{"formula": "Sr₃Ca(O₂)₄", "sg": "P4/mmm", "xc": "DFT (r2SCAN)", "cell volume V [Å³]": 161.8, "number of formula units Z": 1}